Computed values

As measured, MgH2 (Pbca) has a bulk modulus of 49.8 GPa (AuSn2 type). As measured, MgH2 (P42/mnm) has a density of 1.45 g/cm³. We ran DFT (r2SCAN) on magnesium dihydride (Pbca) and found that its shear modulus is 38.4 GPa, its Young's modulus is 93.2 GPa, its Poisson ratio is 0.21, its density is 1.63 g/cm³, its hydrostatic bulk modulus is 53.7 GPa and its universal anisotropy index is 0.24.